Calculated properties

compound, symmetry, method, result
As3SSc6Se2, No. 12, r²SCAN, resistivity times mean free path along worst axis 18.6 ×10⁻¹⁶ Ω m²
Fe2O8PaPb, No. 119, r2SCAN+U, resistivity times mean free path along worst axis 102 ×10⁻¹⁶ Ω m²; spin polarisation of current -33 %
NbRh, No. 10, r²SCAN, resistivity times mean free path along worst axis 12.6 ×10⁻¹⁶ Ω m²
Mo4Nb3Ta4, No. 12, r²SCAN, resistivity times mean free path along worst axis 9.04 ×10⁻¹⁶ Ω m²
SrCaSn2, Pmc21, r²SCAN, resistivity times mean free path along worst axis 59.4 ×10⁻¹⁶ Ω m²
Ga2SnTa5, No. 140, r²SCAN, resistivity times mean free path along worst axis 23.1 ×10⁻¹⁶ Ω m²
AlCCrV, No. 164, r²SCAN, resistivity times mean free path along worst axis 65.5 ×10⁻¹⁶ Ω m²
AuCuV2, No. 99, r²SCAN, resistivity times mean free path along worst axis 93.0 ×10⁻¹⁶ Ω m²; spin polarisation of current 4 %
As4CaPd6, No. 187, r²SCAN, resistivity times mean free path along worst axis 20.8 ×10⁻¹⁶ Ω m²
Fe2Pd3Pt2, No. 12, r²SCAN, resistivity times mean free path along worst axis 17.2 ×10⁻¹⁶ Ω m²; spin polarisation of current 55 %
P4Pd7Y3, No. 12, r²SCAN, resistivity times mean free path along worst axis 37.1 ×10⁻¹⁶ Ω m²
IrSn4Y2, No. 38, r²SCAN, resistivity times mean free path along worst axis 47.4 ×10⁻¹⁶ Ω m²
Ag6Cl12Nb, No. 148, r2SCAN+rVV10, resistivity times mean free path along worst axis 573 ×10⁻¹⁶ Ω m²
BPdPt, No. 31, r²SCAN, resistivity times mean free path along worst axis 20.7 ×10⁻¹⁶ Ω m²
CeRuIn, C2/m, r²SCAN, resistivity times mean free path along worst axis 45.2 ×10⁻¹⁶ Ω m²
Ga2Sc2Sn, No. 127, r²SCAN, resistivity times mean free path along worst axis 27.2 ×10⁻¹⁶ Ω m²
GaInRh, No. 62, r²SCAN, resistivity times mean free path along worst axis 23.5 ×10⁻¹⁶ Ω m²
Al3Mg4, No. 12, r²SCAN, resistivity times mean free path along worst axis 10.9 ×10⁻¹⁶ Ω m²
VAl, Pmma, r²SCAN, resistivity times mean free path along worst axis 24.1 ×10⁻¹⁶ Ω m²
Au2In5Zr4, No. 10, r²SCAN, resistivity times mean free path along worst axis 48.0 ×10⁻¹⁶ Ω m²
ordered Hf0.2Ti0.8Ir, No. 123, r²SCAN, resistivity times mean free path along worst axis 10.8 ×10⁻¹⁶ Ω m²
Ca2GaOSc, No. 123, r²SCAN, resistivity times mean free path along worst axis 197 ×10⁻¹⁶ Ω m²
Ag8BaIn4, No. 139, r²SCAN, resistivity times mean free path along worst axis 19.5 ×10⁻¹⁶ Ω m²
RhPd2Sn2, Cmc21, r²SCAN, resistivity times mean free path along worst axis 36.2 ×10⁻¹⁶ Ω m²